At the DFT-PBEsol level, monoclinic SrP2O6 (space group C2/m) shows a volume of the unit cell of 199.2 Å³ and a number of atoms in the cell of 18.
According to DFT-PBE, tetragonal Sn2Re5ScC2 (space group I4/mmm) has a volume of the unit cell (Z = 2) of 297.1 Å³ and a volume per atom of 14.85 Å³.
At the SevenNet-l3i5 (machine-learned potential) level, K4OCl2 (space group I4/mmm) shows a volume of the unit cell (Z = 2) of 426.2 Å³.
At the r2SCAN-L level, vacancy-ordered double perovskite Cs2TeBr6 shows a volume of the unit cell (Z = 4) of 1336 Å³ and a volume per atom of 37.12 Å³.
According to DFT-r2SCAN, tetragonal B2AsN (space group P-4m2) has a volume of the unit cell (Z = 1) of 38.28 Å³.
At the DFT-r2SCAN level, monoclinic PuPtPb2O6 (space group C2/m) shows a volume of the unit cell (20 atoms) of 300.4 Å³.
At the HSE06+D3 level, orthorhombic HgSiI2 (space group Pmma) shows a volume of the unit cell (16 atoms) of 628.8 Å³ and a volume per atom of 39.30 Å³.
According to r2SCAN+rVV10, rhombohedral Pt2Rh7Nb8Li2 (space group R-3m) has a volume of the unit cell (hexagonal axes) of 895.5 Å³ and a number of atoms in the cell of 57.